r²SCAN run on apatite-type Ca5(PO4)3Br finished: bulk modulus divided by modulus of rigidity = 1.82, longitudinal speed of sound = 6.34 km/s, shear wave velocity = 3.57 km/s, average sound velocity = 3.97 km/s, Debye temperature = 500 K, lower limit of lattice thermal conductivity = 1.3 W/(m K)
r2SCAN with hybrid band edges run on interface between amorphous SiN0.52O1.22 and single-layer MoSe2 (remark: a learned potential made the glass; this method failed its lab check) finished: conduction-edge offset (SiN0.52O1.22 relative to MoSe2) = 2.348 eV, valence-edge offset (hole barrier) = 2.429 eV
LDA run on FePt4PdAs [P4/mmm], on the lattice of FePt4PdP finished: electronic DOS in a window of about ±0.4 eV centered on the Fermi energy = 0.539 states/eV per atom, largest local spin magnetic moment μ_spin = 3.326 μB
r²SCAN run on LaNiCuAl2 [P4/nmm] finished: mean La Bader volume = 21.7 Å^3, mean Ni Bader volume = 25.0 Å^3, mean Cu Bader volume = 20.7 Å^3, mean Al Bader volume = 11.7 Å^3
r2SCAN shifted to the HSE06 gap run on KLuMo2O8 [P-3m1] finished: direct optical absorption onset E_onset at 1 μm⁻¹ = 5.60 eV, computed blueshift of the absorption onset from the bandgap = 0.03 eV, direct optical absorption onset E_onset at 10 μm⁻¹ = 5.67 eV, coefficient of direct absorption for 589 nm light = 0.00 per μm, ideal solar cell efficiency for a 0.5 μm thick absorber with direct absorption only = 0.0 %
HSE06 run on SrLaPrCo2ThO8 [Pma2] (remark: 4f moments left out) finished: magnetic moment per atom = 0.00 μ_B/atom
r2SCAN + spin-orbit coupling run on MgCd4Te5 [R3m], electrons finished: thermoelectric power (TEP) at 900 K with doping of 1e+18 per cubic centimetre = -366 uV/K, thermoelectric power (TEP) at 900 K with doping of 1e+19 per cubic centimetre = -182 uV/K, thermoelectric power (TEP) at 900 K with doping of 1e+20 per cubic centimetre = -58 uV/K
r²SCAN run on CsLuP2O7 [P21/c] finished: V_zz at the Cs nucleus = -6.68 ×10²¹ V/m², EFG asymmetry parameter η at the Cs site = 0.52, magnitude of e²qQ/h at the Cs site = 0.554 MHz, highest NQR transition frequency for Cs = 0.115 MHz, V_zz at the Lu nucleus = 5.41 ×10²¹ V/m², EFG asymmetry parameter η at the Lu site = 0.22
r2SCAN+rVV10 run on C4H6O6 [P21] finished: bulk modulus = 25 GPa
r2SCAN+U run on Ba2UMoO6 [Fm-3m] finished: computed band-gap energy = 1.97 eV
r2SCAN+rVV10 with HSE06 band edges run on cubic LiZn (111)/monoclinic TaON (100) (remark: this method failed a lab check: a barrier's change between two metals on one substrate) finished: Schottky barrier to the conduction band = 0.474 eV, Schottky barrier to the valence band = 2.60 eV
r²SCAN run on SmCo2In [Pmma], (001) surface, ending in In over Sm finished: electron work function = 3.81 eV